DFT results

compound	symmetry	theory	result
MgY2SiO6	R-3, no. 148	SevenNet-l3i5+D3(BJ) (machine-learned potential)	unit cell volume (hexagonal axes) 312.3 Å³; number of formula units Z 3; volume per atom 10.41 Å³
CSi4	Cm, no. 8	GFN1-xTB (tight binding)	unit cell volume (Z = 4) 339.4 Å³
LaSe2	Immm, no. 71	HSE06	unit cell volume 354.4 Å³; number of atoms in the cell 12
Bi8Te3	R-3m	rev-vdW-DF2	unit cell volume (hexagonal axes, 33 atoms) 1164 Å³
Ga2SnGeS6	Fdd2	OFR2	unit cell volume (160 atoms) 3786 Å³
Na3CrO8	I-42m, no. 121	r2SCAN	unit cell volume 270.1 Å³; number of atoms in the cell 24
beta-NiH	-	PBE	unit cell volume (8 atoms) 51.56 Å³; volume per atom 6.446 Å³
MgSnGe2O6	C2/c	r²SCAN+rVV10	unit cell volume 560.1 Å³; number of formula units Z 4
Co4Pd3Pt	I4/mmm, no. 139	PBEsol	unit cell volume (Z = 2) 204.1 Å³; volume per atom 12.76 Å³
Na2ZnPH	P2_1/m, no. 11	r²SCAN+D3(BJ)-ATM	unit cell volume (Z = 2) 165.6 Å³
LuAuS2	Pnma	r2SCAN	unit cell volume 362.6 Å³; number of atoms in the cell 16; volume per atom 22.66 Å³
Ti3VC2Sb2	P3m1, no. 156	r2SCAN	unit cell volume (8 atoms) 116.3 Å³; volume per atom 14.54 Å³
Nb25S48	Cm, no. 8	r²SCAN+rVV10	unit cell volume 2821 Å³; number of formula units Z 2
Bi17W3O33	P1	r²SCAN+U	unit cell volume (Z = 1) 853.8 Å³; volume per atom 16.11 Å³
ZrVH4	R-3m	PBE	unit cell volume (hexagonal axes) 141.0 Å³; number of atoms in the cell 18
tetradymite (Bi2Te2S)	R-3m, no. 166	r²SCAN+D4	unit cell volume (hexagonal axes) 483.9 Å³; number of atoms in the cell 15; volume per atom 32.26 Å³
Au2AgIn2Sn	R3m	PET-MAD-S 1.6 (machine-learned potential)	unit cell volume (hexagonal axes, 18 atoms) 414.0 Å³
LuSc5IrO12	P1, no. 1	r²SCAN+D3(BJ)	unit cell volume (Z = 1) 217.6 Å³; volume per atom 11.45 Å³
KSbO2	C2/c, no. 15	r2SCAN	unit cell volume 300.2 Å³; number of formula units Z 4
Y2Rh4AlGe3	P-4m2, no. 115	r2SCAN	unit cell volume (Z = 1) 174.8 Å³; volume per atom 17.48 Å³
Ir2Co2NiAl5	P2/m, no. 10	PET-OMat-S (machine-learned potential)	unit cell volume (Z = 1) 126.1 Å³
CoNi3Cu2Sn2	Fmmm, no. 69	MACE-MPA-0 (machine-learned potential)	unit cell volume (Z = 4) 425.8 Å³
AlH3	R-3c, no. 167	r2SCAN	unit cell volume (hexagonal axes, Z = 6) 200.2 Å³
Y5Ge2Bi2	Cmce	r²SCAN+rVV10	unit cell volume (36 atoms) 973.4 Å³; volume per atom 27.04 Å³